Calculated properties

| Compound | Symmetry | Method | Result |
|---|---|---|---|
| calcium titanate | P63/mmc | r2SCAN | total spin moment 0.00 μB per formula unit |
| LaVO3 | Imma | r2SCAN | magnetic moment per formula unit 0.00 μB |